Task: estimate the r²SCAN+SOC result for KAgHfF6 (P312).
Answer: spin-orbit-induced spin splitting in the valence band 0.00 meV and conduction band spin-splitting energy 0.00 meV

Task: estimate the r²SCAN+SOC result for bridgmanite (MgSiO3) (Pnma).
Answer: spin-orbit-induced spin splitting in the valence band 0.00 meV, spin-splitting parameter α of the valence band 0.00 eV Å, conduction band spin-splitting energy 0.00 meV and CB spin-splitting coefficient α 0.00 eV Å

Q: What does r²SCAN+SOC give for C14H12O3 (P-1)?
A: The spin-orbit-induced spin splitting in the valence band is 0.00 meV, the spin-splitting parameter α of the valence band is 0.00 eV Å, the conduction band spin-splitting energy is 0.00 meV and the CB spin-splitting coefficient α is 0.00 eV Å.

Task: estimate the r²SCAN+SOC result for LaAgPoS (R-3m).
Answer: spin-orbit-induced spin splitting in the valence band 0.00 meV, spin-splitting parameter α of the valence band 0.00 eV Å, conduction band spin-splitting energy 0.00 meV and CB spin-splitting coefficient α 0.00 eV Å

Q: What does r²SCAN+SOC give for MgHgS2 (R3m)?
A: The spin-orbit-induced spin splitting in the valence band is 7 meV, the spin-splitting parameter α of the valence band is 0.31 eV Å, the conduction band spin-splitting energy is 0.00 meV and the CB spin-splitting coefficient α is 0.14 eV Å.

Task: estimate the r²SCAN+SOC result for C20H30N2O6P2 (P-1).
Answer: spin-orbit-induced spin splitting in the valence band 0.00 meV, spin-splitting parameter α of the valence band 0.00 eV Å, conduction band spin-splitting energy 0.00 meV and CB spin-splitting coefficient α 0.00 eV Å

Q: What does r²SCAN+SOC give for LaOI (P4/nmm)?
A: The spin-orbit-induced spin splitting in the valence band is 0.00 meV, the spin-splitting parameter α of the valence band is 0.00 eV Å, the conduction band spin-splitting energy is 0.00 meV and the CB spin-splitting coefficient α is 0.00 eV Å.

Q: What does r²SCAN+SOC give for Rb2NbSBr5 (I4mm)?
A: The spin-orbit-induced spin splitting in the valence band is 0.00 meV and the conduction band spin-splitting energy is 0.00 meV.

Q: What does r²SCAN+SOC give for C28H18Cl6 (P-1)?
A: The spin-orbit-induced spin splitting in the valence band is 0.00 meV, the spin-splitting parameter α of the valence band is 0.00 eV Å, the conduction band spin-splitting energy is 0.00 meV and the CB spin-splitting coefficient α is 0.00 eV Å.

Task: estimate the r²SCAN+SOC result for CsSbBr6 (C2/m).
Answer: spin-orbit-induced spin splitting in the valence band 0.00 meV, spin-splitting parameter α of the valence band 0.00 eV Å, conduction band spin-splitting energy 0.00 meV and CB spin-splitting coefficient α 0.00 eV Å

Q: What does r²SCAN+SOC give for ReH7C2O5 (P-1)?
A: The spin-orbit-induced spin splitting in the valence band is 0.00 meV, the spin-splitting parameter α of the valence band is 0.00 eV Å, the conduction band spin-splitting energy is 0.00 meV and the CB spin-splitting coefficient α is 0.00 eV Å.

Task: estimate the r²SCAN+SOC result for C13H16Ru (P-1).
Answer: spin-orbit-induced spin splitting in the valence band 0.00 meV, spin-splitting parameter α of the valence band 0.00 eV Å, conduction band spin-splitting energy 0.00 meV and CB spin-splitting coefficient α 0.00 eV Å

Task: estimate the r²SCAN+SOC result for Ba2ZrTe2S2 (I4/mmm).
Answer: spin-orbit-induced spin splitting in the valence band 0.00 meV, spin-splitting parameter α of the valence band 0.00 eV Å, conduction band spin-splitting energy 0.00 meV and CB spin-splitting coefficient α 0.00 eV Å

Task: estimate the r²SCAN+SOC result for Li9CrN5 (P-1).
Answer: spin-orbit-induced spin splitting in the valence band 0.00 meV, spin-splitting parameter α of the valence band 0.00 eV Å, conduction band spin-splitting energy 0.00 meV and CB spin-splitting coefficient α 0.00 eV Å

Q: What does r²SCAN+SOC give for CaTiGeO5 (C2/c)?
A: The spin-orbit-induced spin splitting in the valence band is 0.00 meV, the spin-splitting parameter α of the valence band is 0.00 eV Å, the conduction band spin-splitting energy is 0.00 meV and the CB spin-splitting coefficient α is 0.00 eV Å.

Task: estimate the r²SCAN+SOC result for Cs2Hg3Ge2S8 (P-1).
Answer: spin-orbit-induced spin splitting in the valence band 0.00 meV, spin-splitting parameter α of the valence band 0.00 eV Å, conduction band spin-splitting energy 0.00 meV and CB spin-splitting coefficient α 0.00 eV Å

Task: estimate the r²SCAN+SOC result for Ca2InAlO5 (Cmc2_1).
Answer: spin-orbit-induced spin splitting in the valence band 2 meV and conduction band spin-splitting energy 0.00 meV

Q: What does r²SCAN+SOC give for TiGe2F8 (C2/m)?
A: The spin-orbit-induced spin splitting in the valence band is 0.00 meV, the spin-splitting parameter α of the valence band is 0.00 eV Å, the conduction band spin-splitting energy is 0.00 meV and the CB spin-splitting coefficient α is 0.00 eV Å.

Task: estimate the r²SCAN+SOC result for PbZrGeO5 (C2/c).
Answer: spin-orbit-induced spin splitting in the valence band 0.00 meV, spin-splitting parameter α of the valence band 0.00 eV Å, conduction band spin-splitting energy 0.00 meV and CB spin-splitting coefficient α 0.00 eV Å

Task: estimate the r²SCAN+SOC result for P2Se2O9 (Cc).
Answer: spin-orbit-induced spin splitting in the valence band 0.00 meV, conduction band spin-splitting energy 4 meV and CB spin-splitting coefficient α 0.07 eV Å

Task: estimate the r²SCAN+SOC result for portlandite (Ca(OH)2).
Answer: spin-orbit-induced spin splitting in the valence band 0.00 meV, spin-splitting parameter α of the valence band 0.00 eV Å, conduction band spin-splitting energy 0.00 meV and CB spin-splitting coefficient α 0.00 eV Å

Task: estimate the r²SCAN+SOC result for K3Hg2ZnF9 (P-3m1).
Answer: spin-orbit-induced spin splitting in the valence band 0.00 meV, spin-splitting parameter α of the valence band 0.00 eV Å, conduction band spin-splitting energy 0.00 meV and CB spin-splitting coefficient α 0.00 eV Å

Q: What does r²SCAN+SOC give for C38H30N2O2 (P-1)?
A: The spin-orbit-induced spin splitting in the valence band is 0.00 meV, the spin-splitting parameter α of the valence band is 0.00 eV Å, the conduction band spin-splitting energy is 0.00 meV and the CB spin-splitting coefficient α is 0.00 eV Å.

Task: estimate the r²SCAN+SOC result for Hg2Mo2O7 (P-1).
Answer: spin-orbit-induced spin splitting in the valence band 0.00 meV, spin-splitting parameter α of the valence band 0.00 eV Å, conduction band spin-splitting energy 0.00 meV and CB spin-splitting coefficient α 0.00 eV Å